[DFT-r2SCAN] HfFeSi (Pnma): heat of formation = -0.69 eV per atom
[r²SCAN+rVV10] Ge₂SbS₃ (P2₁/m): single-crystal elastic constant C11 = 31.5 GPa, single-crystal elastic constant C12 = 19.6 GPa, single-crystal elastic constant C13 = 14.0 GPa, single-crystal elastic constant C22 = 111 GPa, single-crystal elastic constant C23 = 17.6 GPa, single-crystal elastic constant C33 = 32.4 GPa
[r²SCAN+U shifted to the HSE06 gap] LaCu3Fe4O12 (Im-3): absorption coefficient at 589 nm from direct transitions = 0.00 per μm, ideal solar conversion efficiency of a 0.5 micron thick PV cell without phonon-assisted absorption = 19.7 %
[DFT-r2SCAN] KY₂AgO₄ (P3̄m1): volume per atom = 16.2 A^3/atom
[DFT-r2SCAN] Cr₂Se₃ (P3̄1c): square root of the c-axis mean-square displacement (MSD) of Cr at 298 K = 0.081 angstrom, 298 K rms displacement ⟨u_⊥c²⟩^(1/2) of chromium atoms = 0.078 angstrom, square root of the c-axis mean-square displacement (MSD) of Se at 298 K = 0.088 angstrom, 298 K rms displacement ⟨u_⊥c²⟩^(1/2) of selenium atoms = 0.080 angstrom
[DFT-HSE06] stannite Cu₂BeSnS₄: calculated Eg (direct) = 1.16 eV
[DFT-r2SCAN] Na₂ZnSiO₄ (Pna2₁): single-crystal elastic constant C11 = 111 GPa, single-crystal elastic constant C12 = 38.7 GPa, single-crystal elastic constant C13 = 90.2 GPa, single-crystal elastic constant C22 = 117 GPa, single-crystal elastic constant C23 = 70.3 GPa, single-crystal elastic constant C33 = 147 GPa
[DFT (LDA)] W₂MoS₂Se₂Te₂ (P3m1): volume per atom = 20.7 A^3/atom
[DFT-r2SCAN] CrRuAs (P6̄2m): calculated band-gap energy = 0.00 eV
[DFT-r2SCAN] ThPt2Si2 (P4/nmm): color coordinate L* = 74, a* coordinate in CIELAB color space = 0.00, CIELAB b* = 3, CIELAB chroma = 3
[DFT-r2SCAN] Pb₂Hf₂ZrO₈ (C2/m), at a pressure of 10 GPa: unit-cell parameter a = 11.62 angstrom, b-axis lattice constant = 6.318 angstrom, c-axis lattice parameter = 5.453 angstrom, ρ = 8.776 g/cm^3, mean distance to the closest neighbouring atom = 2.092 angstrom, min. O–1NN distance = 2.015 angstrom
[r²SCAN+rVV10] Au (111) [Fm3̄m]/La₂O₃ (0001) [P3̄m1] (remark: this method failed a lab check: work of separation): separation work = 0.803 J/m²